TiTa2NbC4 (space group P2/m) / r2SCAN / number of electrons in occupied 3d states per Ti atom 2.7 / EF-referenced center of mass of the occupied Ti 3d partial DOS -3.80 eV / number of electrons in occupied 5d states per Ta atom 3.7 / number of electrons in occupied 4d states per Nb atom 3.9 / number of electrons in occupied 2p states per C atom 3.4 / EF-referenced center of mass of the occupied C 2p partial DOS -4.51 eV
Zr₂CoRh (space group P2₁/m, No. 11) / r2SCAN / number of electrons in occupied 4d states per Zr atom 3.0 / EF-referenced center of mass of the occupied Zr 4d partial DOS -2.35 eV / number of electrons in occupied 3d states per Co atom 7.9 / EF-referenced center of mass of the occupied Co 3d partial DOS -1.83 eV / number of electrons in occupied 4d states per Rh atom 8.4 / EF-referenced center of mass of the occupied Rh 4d partial DOS -2.94 eV
Tl₂MnSnCl₆ (space group R3̄, No. 148) / r²SCAN+U+rVV10 / number of electrons in occupied 6s states per Tl atom 2.0 / normalized first moment of the occupied Tl 6s projected density of states about the VBM -4.00 eV / number of electrons in occupied 6p states per Tl atom 0.7 / number of electrons in occupied 3d states per Mn atom 5.2 / normalized first moment of the occupied Mn 3d projected density of states about the VBM -3.41 eV / number of electrons in occupied 5s states per Sn atom 1.9
Sn₄SbP₂ (space group R3̄m, No. 166) / r²SCAN+rVV10 / number of electrons in occupied 5s states per Sn atom 1.6 / EF-referenced center of mass of the occupied Sn 5s partial DOS -6.67 eV / number of electrons in occupied 5p states per Sn atom 2.1 / number of electrons in occupied 5s states per Sb atom 1.6 / EF-referenced center of mass of the occupied Sb 5s partial DOS -9.29 eV / number of electrons in occupied 5p states per Sb atom 3.5
TiV₂W₂ (space group P2₁/m, No. 11) / r2SCAN / number of electrons in occupied 3d states per Ti atom 2.9 / EF-referenced center of mass of the occupied Ti 3d partial DOS -1.57 eV / number of electrons in occupied 3d states per V atom 3.9 / EF-referenced center of mass of the occupied V 3d partial DOS -1.41 eV / number of electrons in occupied 5d states per W atom 5.1 / EF-referenced center of mass of the occupied W 5d partial DOS -2.21 eV
SrMg₆Ga₂ (space group P4/mmm, No. 123) / r2SCAN / number of electrons in occupied 4s states per Ga atom 1.5 / EF-referenced center of mass of the occupied Ga 4s partial DOS -6.14 eV / number of electrons in occupied 4p states per Ga atom 3.3 / EF-referenced center of mass of the occupied Ga 4p partial DOS -1.89 eV
SnAs2 (space group Pbam) / r²SCAN+rVV10 / number of electrons in occupied 5s states per Sn atom 1.4 / normalized first moment of the occupied Sn 5s projected density of states about the VBM -7.67 eV / number of electrons in occupied 5p states per Sn atom 2.3 / number of electrons in occupied 4s states per As atom 1.7 / normalized first moment of the occupied As 4s projected density of states about the VBM -10.39 eV / number of electrons in occupied 4p states per As atom 3.4
ordered K₁.₅Na₀.₅PO₃F (space group P3̄m1, No. 164) / r2SCAN / number of electrons in occupied 3p states per K atom 6.0 / normalized first moment of the occupied K 3p projected density of states about the VBM -11.46 eV / number of electrons in occupied 3p states per P atom 1.1 / normalized first moment of the occupied P 3p projected density of states about the VBM -4.64 eV / number of electrons in occupied 2p states per O atom 5.1 / normalized first moment of the occupied O 2p projected density of states about the VBM -2.24 eV
C₁₀H₁₃ClN₆O₃ (space group P1̄, No. 2) / r²SCAN+rVV10 / number of electrons in occupied 2p states per N atom 3.6 / normalized first moment of the occupied N 2p projected density of states about the VBM -5.42 eV / number of electrons in occupied 3p states per Cl atom 5.7 / normalized first moment of the occupied Cl 3p projected density of states about the VBM -1.97 eV
InSe₃ (space group P1, No. 1) / r²SCAN+rVV10 / number of electrons in occupied 5s states per In atom 1.1 / normalized first moment of the occupied In 5s projected density of states about the VBM -6.26 eV / number of electrons in occupied 5p states per In atom 1.5 / number of electrons in occupied 4p states per Se atom 4.3 / normalized first moment of the occupied Se 4p projected density of states about the VBM -3.02 eV
MgMn₂Pd₃ (space group P2/m, No. 10) / r2SCAN / number of electrons in occupied 3d states per Mn atom 5.4 / EF-referenced center of mass of the occupied Mn 3d partial DOS -3.83 eV / number of electrons in occupied 4d states per Pd atom 9.5 / EF-referenced center of mass of the occupied Pd 4d partial DOS -3.69 eV
Fe₂P₂O₇ (ferrous pyrophosphate) (space group P2₁/c, No. 14) / r²SCAN+U / number of electrons in occupied 3d states per Fe atom 6.2 / normalized first moment of the occupied Fe 3d projected density of states about the VBM -3.23 eV / number of electrons in occupied 3p states per P atom 0.9 / normalized first moment of the occupied P 3p projected density of states about the VBM -6.89 eV / number of electrons in occupied 2p states per O atom 4.9 / normalized first moment of the occupied O 2p projected density of states about the VBM -4.73 eV
Ru6Ga5Sb (space group Immm) / r2SCAN / number of electrons in occupied 5s states per Sb atom 1.3 / EF-referenced center of mass of the occupied Sb 5s partial DOS -11.03 eV / number of electrons in occupied 5p states per Sb atom 2.9 / EF-referenced center of mass of the occupied Sb 5p partial DOS -5.16 eV
Rb3CaSn2Br9 (space group P-3m1) / r²SCAN+rVV10 / number of electrons in occupied 4p states per Rb atom 6.0 / normalized first moment of the occupied Rb 4p projected density of states about the VBM -11.44 eV / number of electrons in occupied 5s states per Sn atom 1.9 / normalized first moment of the occupied Sn 5s projected density of states about the VBM -5.45 eV / number of electrons in occupied 5p states per Sn atom 1.5 / number of electrons in occupied 4p states per Br atom 5.6
ScZr₂AuN (space group P4/mmm, No. 123) / r2SCAN / number of electrons in occupied 3d states per Sc atom 1.8 / EF-referenced center of mass of the occupied Sc 3d partial DOS -2.23 eV / number of electrons in occupied 4d states per Zr atom 2.9 / EF-referenced center of mass of the occupied Zr 4d partial DOS -2.36 eV / number of electrons in occupied 5d states per Au atom 9.5 / EF-referenced center of mass of the occupied Au 5d partial DOS -4.84 eV
Ba2TiAs3 (space group Cmcm) / r²SCAN+rVV10 / number of electrons in occupied 4p states per As atom 4.3 / EF-referenced center of mass of the occupied As 4p partial DOS -2.39 eV
YIrGe2 (space group Immm) / r2SCAN / number of electrons in occupied 4p states per Ge atom 2.8 / EF-referenced center of mass of the occupied Ge 4p partial DOS -3.50 eV
HfZr₂InC (space group P4/mmm, No. 123) / r2SCAN / number of electrons in occupied 5p states per In atom 2.5 / EF-referenced center of mass of the occupied In 5p partial DOS -2.61 eV / number of electrons in occupied 2p states per C atom 3.3 / EF-referenced center of mass of the occupied C 2p partial DOS -3.75 eV
Ta₄FeC₂ (space group Cmcm, No. 63) / r2SCAN / number of electrons in occupied 5d states per Ta atom 3.9 / EF-referenced center of mass of the occupied Ta 5d partial DOS -3.37 eV / number of electrons in occupied 3d states per Fe atom 6.8 / EF-referenced center of mass of the occupied Fe 3d partial DOS -2.33 eV / number of electrons in occupied 2p states per C atom 3.3 / EF-referenced center of mass of the occupied C 2p partial DOS -4.80 eV
Cu₂MnSb (space group P4/mmm, No. 123) / r2SCAN / number of electrons in occupied 5p states per Sb atom 4.0 / EF-referenced center of mass of the occupied Sb 5p partial DOS -4.55 eV
Cu₂FeGeS₄ (space group I4̄, No. 82) / r2SCAN / number of electrons in occupied 4p states per Ge atom 2.2 / number of electrons in occupied 3p states per S atom 4.8 / normalized first moment of the occupied S 3p projected density of states about the VBM -4.33 eV
ZnCr₂Te₄ (space group Fd3̄m, No. 227) / r²SCAN+rVV10 / number of electrons in occupied 3d states per Zn atom 10 / EF-referenced center of mass of the occupied Zn 3d partial DOS -7.69 eV / number of electrons in occupied 3d states per Cr atom 4.8 / EF-referenced center of mass of the occupied Cr 3d partial DOS -2.54 eV / number of electrons in occupied 5s states per Te atom 1.8 / EF-referenced center of mass of the occupied Te 5s partial DOS -11.56 eV
Ba5SrLa2Fe4O15 (space group Cc) / r²SCAN+U / number of electrons in occupied 5p states per Ba atom 5.9 / normalized first moment of the occupied Ba 5p projected density of states about the VBM -11.26 eV / number of electrons in occupied 5d states per La atom 1.2 / normalized first moment of the occupied La 5d projected density of states about the VBM -2.66 eV / number of electrons in occupied 4f states per La atom 0.2 / normalized first moment of the occupied La 4f projected density of states about the VBM -1.74 eV
YbB4O7 (space group Pmn21) / r2SCAN / number of electrons in occupied 5d states per Yb atom 0.6 / normalized first moment of the occupied Yb 5d projected density of states about the VBM -7.65 eV / number of electrons in occupied 4f states per Yb atom 14 / normalized first moment of the occupied Yb 4f projected density of states about the VBM -0.04 eV / number of electrons in occupied 2p states per B atom 0.7 / normalized first moment of the occupied B 2p projected density of states about the VBM -10.23 eV
La2Co2In (space group Immm) / r2SCAN / number of electrons in occupied 5s states per In atom 1.2 / EF-referenced center of mass of the occupied In 5s partial DOS -5.74 eV / number of electrons in occupied 5p states per In atom 2.3 / EF-referenced center of mass of the occupied In 5p partial DOS -1.90 eV
MgIn₂ (space group C2/m, No. 12) / r2SCAN / number of electrons in occupied 5s states per In atom 1.4 / EF-referenced center of mass of the occupied In 5s partial DOS -4.94 eV / number of electrons in occupied 5p states per In atom 2.2 / EF-referenced center of mass of the occupied In 5p partial DOS -3.31 eV
Rb2PbF4 (space group Pbam) / r2SCAN / number of electrons in occupied 2p states per F atom 5.7 / normalized first moment of the occupied F 2p projected density of states about the VBM -2.39 eV
NaGdO₂ (space group I4₁/amd, No. 141) / r2SCAN / number of electrons in occupied 5d states per Gd atom 1.3 / normalized first moment of the occupied Gd 5d projected density of states about the VBM -1.93 eV / number of electrons in occupied 4f states per Gd atom 7.1 / normalized first moment of the occupied Gd 4f projected density of states about the VBM -1.97 eV / number of electrons in occupied 2p states per O atom 5.0 / normalized first moment of the occupied O 2p projected density of states about the VBM -1.39 eV
Ca2Mg3Cd (space group P63/mmc) / r2SCAN / number of electrons in occupied 4d states per Cd atom 10 / EF-referenced center of mass of the occupied Cd 4d partial DOS -8.89 eV
Fe9Ti3O16 (space group Pnnm) / r²SCAN+U / number of electrons in occupied 3d states per Fe atom 6.1 / normalized first moment of the occupied Fe 3d projected density of states about the VBM -4.21 eV / number of electrons in occupied 3d states per Ti atom 1.9 / normalized first moment of the occupied Ti 3d projected density of states about the VBM -5.13 eV / number of electrons in occupied 2p states per O atom 5.1 / normalized first moment of the occupied O 2p projected density of states about the VBM -4.50 eV
Mn₂Co₅SiB₂ (space group P4/mbm, No. 127) / r2SCAN / number of electrons in occupied 3d states per Mn atom 5.6 / EF-referenced center of mass of the occupied Mn 3d partial DOS -2.40 eV / number of electrons in occupied 3d states per Co atom 7.9 / EF-referenced center of mass of the occupied Co 3d partial DOS -2.08 eV / number of electrons in occupied 3p states per Si atom 3.0 / EF-referenced center of mass of the occupied Si 3p partial DOS -4.72 eV
Ca2Te3O8 (space group P-1) / r2SCAN / number of electrons in occupied 5s states per Te atom 1.3 / normalized first moment of the occupied Te 5s projected density of states about the VBM -8.04 eV / number of electrons in occupied 5p states per Te atom 2.0 / normalized first moment of the occupied Te 5p projected density of states about the VBM -4.11 eV / number of electrons in occupied 2p states per O atom 5.1 / normalized first moment of the occupied O 2p projected density of states about the VBM -2.41 eV